crystal; symmetry; system; method; remark; formation energy from the elements [eV/atom]
triclinic V2RuO6; #2; -; r2SCAN+U; -; -2.07
TaTi6; I4/mmm; -; DFT (LDA); doubtful: it includes the strain energy of another functional's geometry; 0.11
NiRh5Zn4; P4/mmm; -; DFT-r2SCAN; -; -0.33
rhombohedral Zn2P2S6; #148; -; r2SCAN+rVV10; -; -0.53
monoclinic AuCu2Pd2; #12; -; DFT-r2SCAN; -; -0.11
monoclinic Cu3AsS3Se; #8; -; DFT-HSE06; doubtful: it includes the strain energy of another functional's geometry; -0.27
cubic Cu6Mg2B; #225; -; DFT-PBEsol; -; 0.01
monoclinic VNbSb4; #8; -; DFT-r2SCAN; -; -0.20
trigonal Ti2YN3; #164; -; vdW-DF2; -; -1.66
monoclinic Ir2CoGe4; #12; -; DFT-r2SCAN; -; -0.20
Ir5Bi; P21/m; -; DFT-r2SCAN; -; 0.03
bcc Nd; Im-3m; -; DFT-r2SCAN; -; 0.11
orthorhombic Pa2BaO6; #62; -; DFT-r2SCAN; -; -3.75
hexagonal In2BaO4; #182; -; MACE-MPA-0 (machine-learned potential); -; -1.87
SrAu2ZnSn; C2; -; SG4; doubtful: it includes the strain energy of another functional's geometry; -0.49
tetragonal GaAuCu2S4; #121; -; DFT-r2SCAN; -; -0.38
orthorhombic ordered Sn0.2Ge0.8; #74; -; SOGGA; doubtful: it includes the strain energy of another functional's geometry; 0.04
tetragonal Ag2CaSe2; #139; -; PET-OMat-S (machine-learned potential); -; -0.72
cubic OsCa2H6; #225; -; DFT-r2SCAN; -; -0.71
rhombohedral BaHfB2O6; #167; -; DFT-r2SCAN; -; -3.21
trigonal MnW6Nb2; #164; -; DFT-r2SCAN; -; 0.08
tetragonal Pd2NiSc3; #123; -; DFT-r2SCAN; -; -0.76
trigonal YCsSe2; #164; -; DFT (LDA); -; -1.77
hexagonal PdTbSb; #194; -; DFT-r2SCAN; -; -1.15
Ti2HfTaC2N2; Cm; 1 + 1 superlattice; DFT-PBEsol; -; -1.33
monoclinic Ga8Zn2Cu; #12; -; DFT-r2SCAN; -; 0.06
Sc2MgSnN; P4/mmm; -; DFT-r2SCAN; -; -1.10
orthorhombic Al2FeMn; #65; -; DFT-r2SCAN; -; -0.29
hexagonal VNbNa2S4; #187; -; RPA@r2SCAN; doubtful: it includes the strain energy of another functional's geometry; -1.39
tetragonal SnCs2Cl4I2; #139; -; WC; doubtful: it includes the strain energy of another functional's geometry; -1.53
orthorhombic ZrAcO2N; #33; -; DFT-r2SCAN; -; -3.05
orthorhombic InYbCaSe4; #62; -; r2SCAN+rVV10; -; -1.56